Calculated properties

manganese disulfide (#164)
functional: r²SCAN+rVV10
conventional cell volume: 54.78 Å³
number of atoms in the cell: 3

CaFe<sub>3</sub>O<sub>4</sub> (#121)
functional: r²SCAN
conventional cell volume (16 atoms): 188.3 Å³

EuZnSi (#194)
functional: GGA-PBEsol
conventional cell volume: 124.6 Å³
number of formula units Z: 2

half-Heusler ZrRhBi
functional: PET-OMat-S+D3(BJ) (machine-learned potential)
conventional cell volume: 259.2 Å³
number of formula units Z: 4

Ba3In2As4 (Pnnm)
functional: r²SCAN+rVV10
conventional cell volume: 579.6 Å³
number of atoms in the cell: 18

Zn5Se4Te (I-4m2)
functional: SevenNet-l3i5 (machine-learned potential)
conventional cell volume: 495.6 Å³
number of formula units Z: 2
volume per atom: 24.78 Å³

ZrTiN<sub>2</sub> (#12)
functional: MACE-MPA-0 (machine-learned potential)
conventional cell volume (16 atoms): 176.5 Å³

CaPd<sub>3</sub>Sn<sub>2</sub> (#191)
functional: r²SCAN
conventional cell volume (Z = 1): 124.3 Å³